According to DFT-PBEsol, tetragonal NTa₂Zr (P4/nmm) has a resistivity at 300 K of 27.4 μΩ cm.
At the DFT-r2SCAN level, monoclinic Mg₂N₃Nb (C2/c) shows an elastic constant (C44) of 59.1 GPa, an elastic constant (C55) of 110 GPa, an elastic constant (C66) of 110 GPa, an elastic constant (C15) of 11.8 GPa, an elastic constant (C25) of 14.4 GPa and an elastic constant (C35) of -56.2 GPa.
According to DFT-r2SCAN, rhombohedral CuS₃SeSn₂ (R-3m) has an interband ε2 (3 eV) of 6.2 and an interband ε2 (5 eV) of 12.
At the DFT-r2SCAN level, orthorhombic RuV₆W (Amm2) shows an electrons per atom (filled shells, V 3d) of 3.9, a band centre from the Fermi level (filled shells, V 3d) of -1.56 eV, an electrons per atom (filled shells, W 5d) of 5.2, a band centre from the Fermi level (filled shells, W 5d) of -2.30 eV, an electrons per atom (filled shells, Ru 4d) of 7.3 and a band centre from the Fermi level (filled shells, Ru 4d) of -3.07 eV.
At the DFT-r2SCAN level, cubic Hf₃OTa (Pm-3m) (partner: Mg(0001)) shows a work of adhesion to Mg(0001) by r2SCAN of 2.64 J/m² and a wetting ratio with Mg(0001) by r2SCAN of 2.16.
According to r²SCAN+D3(BJ), the (11-20) surface of KScO2 (P63/mmc) (8.0 Å film) has a surface energy of 1.36 J/m².
According to r²SCAN+rVV10, monoclinic CaO₄TlV (P2₁/m) has an electron mass within layers of 3.6 m_e, an electron density of states mass of 5.3 m_e, an effective density of conduction states at 300 K of 3.1e+20 per cm³, a distance to the next conduction band of 0.02 eV, a hole mass of 1.4 m_e and a hole mass within layers of 1.7 m_e.
According to r²SCAN+rVV10, monoclinic AsLa₄PtS₂ (P2/m) has a mean Bader charge (La) of 1.62 e, a mean Bader charge (Pt) of -1.75 e, a mean Bader charge (As) of -1.75 e and a mean Bader charge (S) of -1.49 e.